WO3(001) slab [P21/c] by DFT-r2SCAN → surface energy per unit area 0.4 J/m2
scheelite LuNbO4 [I41/a], O vacancy, in the growth that favours it most by r2SCAN with HSE06 band edges (remark: further charges may be stable) → formation energy (EF = Eg/2) -0.20 eV
LiSr2RuO6 [I4/m], (100) surface, 8.2 Å film by DFT (LDA) (remark: doubtful: it includes the strain energy of another functional's geometry) → surface energy per unit area 1.4 J/m2
FeMnF5 [C2/c] by r2SCAN+U → atomic volume 13 Å³ per atom
SrZr4(AsO4)6 [R-3], electrons by HSE06+SOC → Seebeck coefficient at 600 K and a carrier concentration of 1e+18 cm⁻³ -740 μV/K, Seebeck coefficient at 600 K and a carrier concentration of 1e+19 cm⁻³ -541 μV/K, Seebeck coefficient at 600 K and a carrier concentration of 1e+20 cm⁻³ -343 μV/K, Seebeck coefficient at 600 K and a carrier concentration of 1e+21 cm⁻³ -148 μV/K
PdTe4 [Pmna] by r2SCAN+rVV10 → lightness in the CIE L*a*b* color space 83, CIELAB a* 2, colour coordinate b* -1, metric chroma C*ab 2
Hf3Ge2/β-Ga2O3(001) interface by DFT-r2SCAN → interface energy -2.22 J/m2
Mo5AlO9 [P2/c] by r2SCAN+U → shear modulus 73 GPa, Young modulus 195 GPa